spline MEAM (force field) predicts that tantalum metal (space group Cccm) has a unit cell volume (12 atoms) of 226.3 Å³ and a volume per atom of 18.85 Å³.